First-principles data

Within MEAM (force field), FeNi (P-6m2) is found to have a conventional cell volume of 22.92 Å³ and a number of atoms in the cell of 2.
Within r2SCAN meta-GGA, LiC2N2Br (C2/m) is found to have a volume of the unit cell of 193.5 Å³ and a number of atoms in the cell of 12.
IrMgGe (Pnma) was studied in r2SCAN meta-GGA, where its unit cell volume (12 atoms) equals 195.8 Å³.
Within optB86b-vdW, Pt2Gd (Fd-3m) is found to have a volume of the unit cell (Z = 8) of 451.9 Å³ and a volume per atom of 18.83 Å³.
Within PBE+U, NiMg3Si4O12 (C2) is found to have a volume of the conventional unit cell of 443.6 Å³ and a number of atoms in the cell of 40.
Mg2SeTe (I-42d) was studied in SCAN0, where its cell volume equals 467.6 Å³ and its number of formula units Z equals 4.
Al4Mn2Lu (I4/mmm) was studied in r2SCAN meta-GGA, where its unit-cell volume (Z = 2) equals 226.7 Å³.
Within PET-MAD-S 1.6 (machine-learned potential), SrC2N2Se2 (C2/c) is found to have a unit cell volume (28 atoms) of 581.4 Å³.
Within r2SCAN meta-GGA, LaCaBa2 (P4mm) is found to have a cell volume of 211.8 Å³ and a number of atoms in the cell of 4.
Within r2SCAN+rVV10, PbTlRh3Se2 (R-3m) is found to have a unit cell volume (hexagonal axes, Z = 3) of 408.7 Å³.
AgMo (Cmmm) was studied in MACE-MPA-0 (machine-learned potential), where its unit cell volume equals 66.21 Å³, its number of formula units Z equals 2 and its volume per atom equals 16.55 Å³.
Within DFT (PBEsol), NiCoFe2B4 (Amm2) is found to have a volume of the unit cell (16 atoms) of 123.0 Å³.
CsCl-type CuPd was studied in DFT (PBE), where its cell volume equals 27.41 Å³ and its number of formula units Z equals 1.
CdI2-type manganese diiodide was studied in r2SCANh, where its cell volume (3 atoms) equals 107.0 Å³.
Within DFT (PBEsol), MgSn2Pb2S5 (R3m) is found to have a cell volume (hexagonal axes) of 699.2 Å³, a number of atoms in the cell of 30 and a volume per atom of 23.31 Å³.
Within optB88-vdW, Al2NiMo (P4/mmm) is found to have a volume of the conventional unit cell (4 atoms) of 55.72 Å³ and a volume per atom of 13.93 Å³.
HfZrO4 (I41/amd) was studied in HSE06 hybrid DFT, where its conventional cell volume equals 257.4 Å³ and its number of atoms in the cell equals 24.
HfNbZr2Ti4As4 (Amm2) was studied in r2SCAN meta-GGA, where its unit cell volume (24 atoms) equals 413.0 Å³.
SbAl (I41/amd) was studied in DFT (PBEsol), where its volume of the unit cell equals 178.7 Å³ and its number of atoms in the cell equals 8.
Li2CaRh4Ge2 (I4/mmm) was studied in r2SCAN meta-GGA, where its unit cell volume (18 atoms) equals 278.1 Å³.
Within SCAN, AlBP2 (P3m1) is found to have a cell volume V (8 atoms) of 126.6 Å³.
Within r2SCAN meta-GGA, AlIn2Ga3P6 (Cm) is found to have a volume of the unit cell (Z = 2) of 533.9 Å³.
Pt2Ge (I4/mmm) was studied in r2SCAN meta-GGA, where its unit cell volume (Z = 2) equals 99.66 Å³ and its volume per atom equals 16.61 Å³.
Within r2SCAN+D3(BJ), C7BrF4N (Pna21) is found to have a unit cell volume of 721.6 Å³, a number of formula units Z of 4 and a volume per atom of 13.88 Å³.
Within DFT (PBEsol), NiMo (P4/nmm) is found to have a cell volume of 51.76 Å³ and a number of formula units Z of 2.
Sn3GeO6 (R3) was studied in r2SCAN meta-GGA, where its cell volume V (hexagonal axes, 30 atoms) equals 496.5 Å³ and its volume per atom equals 16.55 Å³.
Within r2SCAN+rVV10, Fr2SnS4 (C2/m) is found to have a cell volume of 980.0 Å³ and a number of atoms in the cell of 28.
Within DFT (PBE), NiCoRu2 (Pmmm) is found to have a unit cell volume (Z = 1) of 49.33 Å³ and a volume per atom of 12.33 Å³.
D03 Fe3Ga (Fm-3m) was studied in r2SCAN meta-GGA, where its conventional cell volume (16 atoms) equals 194.6 Å³ and its volume per atom equals 12.16 Å³.
AlTi2Ge3 (Amm2) was studied in r2SCAN meta-GGA, where its volume of the conventional unit cell (Z = 2) equals 189.8 Å³.
ZrTi2PbO6 (P4/mmm) was studied in DFT (PBEsol), where its unit cell volume (Z = 1) equals 115.0 Å³ and its volume per atom equals 11.50 Å³.
Sr4N2FCl (R-3m) was studied in r2SCAN meta-GGA, where its unit cell volume (hexagonal axes) equals 502.6 Å³ and its number of formula units Z equals 3.